Computed values

## ordered Sn0.125Ge0.125Si0.75 in No. 25, P = 4 GPa
HSE06 results
d_max from Ge to its first coordination shell: 2.381 angstrom
ΔV/V0: -4.180 %

## ordered Sn0.5Ge0.5 in No. 12, P = 2 GPa
r2SCAN results
d_max from Ge to its first coordination shell: 2.631 angstrom
ΔV/V0: -3.349 %

## Ba3Ga2Ge2 in Immm, +1.2% biaxial strain in the (001) plane
r2SCAN results
d_max from Ge to its first coordination shell: 2.608 angstrom
out-of-plane strain normal to (001): -0.759 %